DFT results

Within DFT-r2SCAN, Ti3Zn2N2 in P-3m1 (remark: the magnetic order is undecided) is found to have a net magnetic moment per formula unit of 0.00 μB.
Within r²SCAN+rVV10, La2I5 in P21/m is found to have a total spin moment per formula unit of 1.00 μB.
NaCoF3 in Cmcm was studied in DFT-PBEsol, where its net moment equals 0.00 μB/formula unit.
Ti4Al2Bi in Fmmm was studied in DFT-r2SCAN, where its net moment per formula unit equals 3.9 μB.
Within HSE06+D3, In3GaSb4 in I-42m is found to have a magnetic moment of 0.00 μB per formula unit.
ScMg3TiSb4 in R3m was studied in r²SCAN+rVV10 (remark: the magnetic order is undecided), where its magnetic moment equals 1.19 μB per formula unit.
Within DFT-HSE06, LaAuCo2 in R3m (remark: doubtful: it relaxed to a cell whose proportions differ from the given one's by over 8%; another spin order may be lower) is found to have a total magnetic moment of 3.47 μB per formula unit.
Na3Li5CrO6 in P63cm was studied in PBE+U (remark: another spin order may be lower), where its net magnetic moment per formula unit equals 2.00 μB.
Within DFT-r2SCAN, Pb2Ga4SiO10 in Fdd2 is found to have a magnetic moment per formula unit of 0.00 μB.
Ni8Ge in I4/mmm was studied in DFT-PBEsol, where its net moment equals 2.51 μB/formula unit.
MgPtF6 in R-3 was studied in DFT-r2SCAN, where its total magnetic moment equals 0.00 μB/formula unit.
Cs2Sn2S5 in C2 was studied in r²SCAN+rVV10, where its total spin moment per formula unit equals 0.00 μB.
Within r²SCAN+rVV10, Bi2Cu2Se5 in P-3m1 is found to have a total magnetic moment of 0.00 μB per formula unit.
Y2FeC4 in Ibam was studied in DFT-r2SCAN, where its total magnetic moment per formula unit equals 0.00 μB.
FePO4 in C222 was studied in DFT-r2SCAN, where its magnetic moment per formula unit equals 0.00 μB.
Within DFT-PBEsol, Fe3PtNi in P4mm (remark: doubtful; another spin order may be lower) is found to have a total spin moment of 9.04 μB/formula unit.
Ho2Mo2C3 in C2/m was studied in DFT-r2SCAN (remark: 4f moments left out), where its magnetic moment equals 0.00 μB per formula unit.
Within DFT-PBEsol, ε-FeSi in P213 is found to have a total spin moment of 0.00 μB per formula unit.
Within DFT-r2SCAN, ScHf3Al8 in R3m is found to have a net moment per formula unit of 0.00 μB.
Ca4NdO5 in C2/m was studied in DFT-r2SCAN (remark: 4f moments left out), where its magnetic moment equals 0.00 μB/formula unit.
Within DFT-r2SCAN, PbFe2ZrO6 in R3 is found to have a net moment of 0.00 μB per formula unit.
Within r²SCAN+D4, ZnAl2GeN4 in Pmn21 is found to have a net moment of 0.00 μB per formula unit.
SrPb2I6 in P321 was studied in r²SCAN+rVV10, where its magnetic moment equals 0.00 μB per formula unit.
Within r²SCAN+rVV10, RhTe2 in Pa-3 is found to have a net magnetic moment of 0.00 μB per formula unit.
Within DFT-r2SCAN, CsV2Sb2 in C2/m is found to have a net magnetic moment per formula unit of 0.00 μB.
MnIr3 in P63/mmc was studied in DFT-r2SCAN, where its net magnetic moment equals 0.00 μB/formula unit.
Within DFT-r2SCAN, Ta4NbC4 in I4/m is found to have a magnetic moment of 0.00 μB per formula unit.
Ce2RuAl in P63cm was studied in DFT-r2SCAN, where its total spin moment equals 0.9 μB/formula unit.
Mn4CuGaC2 in P-6m2 was studied in BEEF-vdW (remark: other calculations of this phase find no net moment), where its total magnetic moment equals 8.78 μB/formula unit.
Within r²SCAN+rVV10, EuCN2 in Pnma is found to have a total magnetic moment of 7.0 μB per formula unit.
NaNiGa2Ge in I4mm was studied in DFT-r2SCAN, where its net moment equals 0.00 μB per formula unit.
Li9CaMg3 in C2/m was studied in DFT-r2SCAN, where its net moment per formula unit equals 0.00 μB.